- Mn(PF₆)I (space group Imma): DFT-HSE06 unit-cell volume 706.3 Å³, number of formula units Z 4
- La2HFCl4 (space group C2/m): SevenNet-0+D3(BJ) (machine-learned potential) (remark: doubtful: it relaxed to a cell whose proportions differ from the given one's by over 8%) unit-cell volume 702.8 Å³, number of atoms in the cell 32
- CaC2-type lutetium dicarbide: DFT-r2SCAN unit-cell volume (Z = 2) 76.20 Å³
- α-elemental boron (space group R3̄m): DFT-PBEsol unit-cell volume (hexagonal axes, 36 atoms) 256.9 Å³
- dibasic strontium phosphate (space group P1): r²SCAN+rVV10 unit-cell volume 337.1 Å³, number of formula units Z 4, volume per atom 12.04 Å³
- Sn2CGe (space group P3m1): PET-OMat-S (machine-learned potential) unit-cell volume (Z = 1) 91.17 Å³
- NaClF (space group I4/mmm): BEEF-vdW unit-cell volume 223.7 Å³, number of formula units Z 4
- TiPd₂Cu (space group I4/mmm): DFT-PBEsol unit-cell volume 110.5 Å³, number of atoms in the cell 8, volume per atom 13.81 Å³
- In₄AlSb₅ (space group R3m): DFT-PBEsol unit-cell volume (hexagonal axes, 30 atoms) 1006 Å³
- U₂CoOs (space group C2): DFT-r2SCAN unit-cell volume (16 atoms) 268.6 Å³, volume per atom 16.79 Å³
- MgSn₃Br₂Cl₆ (space group C2/m): r²SCAN+rVV10 unit-cell volume 693.4 Å³, number of atoms in the cell 24
- Ba₂RuCdO₆ (space group C2/m): DFT-PBEsol unit-cell volume (20 atoms) 280.7 Å³